- Ca4GaTaO8 [Cmmm, #65]: DFT (PBEsol) cell volume (Z = 2) 355.3 Å³
- KSnPBr2 [P-6m2, #187]: DFT (PBEsol) cell volume 158.6 Å³, number of formula units Z 1, volume per atom 31.72 Å³
- tantalum disulphide [P4_2/mnm, #136]: DFT-LDA cell volume 114.5 Å³, number of formula units Z 2
- AlSeH [P1, #1]: rVV10 cell volume 129.3 Å³, number of formula units Z 2, volume per atom 21.56 Å³
- Cd3Se2Te [P6_3mc, #186]: DFT (PBEsol) cell volume 362.2 Å³, number of formula units Z 2, volume per atom 30.19 Å³
- Mg5RhPd5Pb [P4/mmm, #123]: DFT (r2SCAN) cell volume 390.2 Å³, number of atoms in the cell 24, volume per atom 16.26 Å³
- KSrIn3P4 [P-43m, #215]: DFT (PBE) cell volume 275.1 Å³, number of atoms in the cell 9
- Y2MgPt3Ga4 [P-4m2]: DFT (r2SCAN) cell volume (10 atoms) 187.6 Å³